MgNiO3 (#62) by PET-OMat-S (machine-learned potential) -> cell volume (20 atoms) 191.2 Å³
OsPdSb6 (#201) by r2SCAN meta-GGA -> unit cell volume 825.6 Å³, number of atoms in the cell 32
Pd8AuGe2 (C2/m) by r2SCAN meta-GGA -> unit cell volume (Z = 2) 337.5 Å³
tristrontium tellurate (#14) by r2SCAN meta-GGA -> cell volume V 298.0 Å³, number of formula units Z 2
YTi6Ge4 (R-3m) by r2SCAN meta-GGA -> volume of the unit cell (hexagonal axes, 33 atoms) 576.2 Å³, volume per atom 17.46 Å³
ScInGaN3 (P3m1) by DFT (PBE) -> conventional cell volume (Z = 1) 85.03 Å³, volume per atom 14.17 Å³
RhIrS3 (P2/c) by r2SCAN meta-GGA -> unit cell volume 315.8 Å³, number of formula units Z 4
MgCdZn4S6 (P3m1) by WC -> unit cell volume (12 atoms) 252.6 Å³
Sn3Ge4Si3 (#160) by DFT (PBE) -> cell volume (hexagonal axes) 799.1 Å³, number of formula units Z 3
Au8In2Bi (P-1) by DFT (PBEsol) -> cell volume (Z = 1) 215.8 Å³
Cu6Hf2TaAs6 (#162) by optPBE-vdW -> unit-cell volume 260.6 Å³, number of formula units Z 1
Ca3YCu3O6Cl2 (#107) by r²SCAN+rVV10 -> unit-cell volume (Z = 2) 405.9 Å³, volume per atom 13.53 Å³